{"formula": "Ag3BiTe3", "sg": "R-3", "xc": "DFT-HSE06", "calculated band-gap energy [eV]": 1.27}
{"formula": "Cu3CS4", "sg": "I-42m", "case": "+0.5% uniaxial strain along [001]", "xc": "DFT-r2SCAN", "strain averaged over the two transverse directions [%]": -0.190}
{"formula": "orthorhombic ZrMnSi", "sg": "Pnma", "xc": "PBEsol+DMFT at 600 K with a fixed double counting, paramagnetic", "DMFT-calculated electronic gap of the paramagnet [eV]": 0.0, "largest equal-time local moment ⟨m_z²⟩^(1/2) from dynamical mean-field theory (DMFT) [Bohr magnetons]": 2.89, "maximum single-axis long-lived local moment of the paramagnetic phase from DMFT [Bohr magnetons]": 2.34}
{"formula": "tetragonal Ta₄Rh₅Sb₅", "sg": "I4̄", "case": "temp. 300 K", "xc": "DFT-r2SCAN", "Λ_median of heat-carrying phonons [nm]": 130, "thermal-conductivity-weighted median phonon group velocity [km s⁻¹]": 2.4, "median lifetime of heat-carrying phonons [ps]": 44}
{"formula": "monoclinic Ba₂Cu₂O₃", "sg": "C2/m", "xc": "DFT-r2SCAN", "dimensionless Fröhlich coupling strength for electrons": 2.92, "stabilisation energy of the electron polaron [meV]": 99, "electron polaron effective mass [m_0]": 1.8, "average ħω_LO [meV]": 33}
{"formula": "Cd2SiO4", "sg": "I-42d", "xc": "DFT-r2SCAN", "remark": "without LO-TO splitting", "highest phonon wavenumber at q = 0 (without LO–TO splitting) [cm⁻¹]": 916}
{"formula": "rhombohedral Cu₃TaTeS₃", "sg": "R3m", "xc": "DFT-r2SCAN", "static dielectric constant ε_0": 6.8}
{"formula": "cubic TiCu₂Au", "sg": "Fm3̄m", "xc": "DFT-r2SCAN", "bulk modulus B_0 [GPa]": 169}
{"formula": "monoclinic Nb₂Se₂S", "sg": "P2₁/m", "xc": "DFT-r2SCAN", "elastic constant C46 [GPa]": 10.8}
{"formula": "orthorhombic Sr₄AlSi₃", "sg": "Pmm2", "xc": "DFT-r2SCAN", "reflectance at a wavelength of 450 nm [%]": 40, "reflectance at a wavelength of 550 nm [%]": 42, "reflectance at a wavelength of 633 nm [%]": 38, "reflectance at a wavelength of 650 nm [%]": 37}
{"formula": "hexagonal MnCN₂", "sg": "P6̄m2", "xc": "DFT-PBEsol", "net spin moment [μ_B/atom]": 0.00}
{"formula": "Cs2Li2GeO4", "sg": "P-1", "case": "electrons", "xc": "HSE06+SOC", "highest power factor normalised by the relaxation time at room temperature [×10¹⁰ W/(m K² s)]": 2.6, "highest power factor normalised by the relaxation time at 600 K [×10¹⁰ W/(m K² s)]": 7.3, "highest power factor normalised by the relaxation time at 900 K [×10¹⁰ W/(m K² s)]": 13}
{"formula": "orthorhombic HgPb₃S₃Se", "sg": "Pmmm", "xc": "DFT-HSE06", "E_form [eV per atom]": -0.41}
{"formula": "orthorhombic CaYAg₂Ga₄", "sg": "Amm2", "xc": "DFT-PBEsol", "volume per atom [Å³ per atom]": 19.0}
{"formula": "tetragonal TiW₄(110)", "sg": "I4/m", "case": "d_slab = 10.0 Å", "xc": "DFT-PBEsol", "average DOS within approximately ±0.2 eV of the Fermi level [states/eV per atom]": 0.900}
{"formula": "monoclinic Si₁₆C₁₅O", "sg": "Pm", "xc": "r2SCANh", "volume per atom [Å³ per atom]": 10.4}